Computed values

formula & symmetry & theory & result \\
\hline
Co$_2$Pd & #139 & r2SCAN & interband ε2 (3 eV) 14; interband ε2 (5 eV) 4.9 \\
CuSbAsTe & #166 & r2SCAN+rVV10 & interband ε2 (3 eV) 10; interband ε2 (5 eV) 9.4 \\
Ba$_2$MgPt$_4$Ge$_3$ & #115 & r2SCAN & interband ε2 (0.5 eV) 68; interband ε2 (0.75 eV) 43; interband ε2 (1 eV) 23; interband ε2 (1.25 eV) 15; interband ε2 (1.5 eV) 16; interband ε2 (2 eV) 9.0 \\
ScGa$_2$ & #191 & r2SCAN & interband ε2 (0.5 eV) 12; interband ε2 (0.75 eV) 21; interband ε2 (1 eV) 31; interband ε2 (1.25 eV) 31; interband ε2 (1.5 eV) 27; interband ε2 (2 eV) 23 \\
KIrIn$_3$ & #221 & r2SCAN & interband ε2 (0.5 eV) 2.5; interband ε2 (0.75 eV) 1.9; interband ε2 (1 eV) 1.6; interband ε2 (1.25 eV) 0.71; interband ε2 (1.5 eV) 3.8; interband ε2 (2 eV) 14 \\
Y$_2$HfAl$_9$ & #123 & r2SCAN & interband ε2 (0.5 eV) 53; interband ε2 (0.75 eV) 33; interband ε2 (1 eV) 24; interband ε2 (1.25 eV) 18; interband ε2 (1.5 eV) 17; interband ε2 (2 eV) 24 \\
Sc$_2$ZnGa$_3$ & #156 & r2SCAN & interband ε2 (0.5 eV) 23; interband ε2 (0.75 eV) 17; interband ε2 (1 eV) 26; interband ε2 (1.25 eV) 38; interband ε2 (1.5 eV) 32; interband ε2 (2 eV) 24 \\
LaCu$_2$Ag$_2$ & #139 & r2SCAN & interband ε2 (3 eV) 9.1; interband ε2 (5 eV) 4.7 \\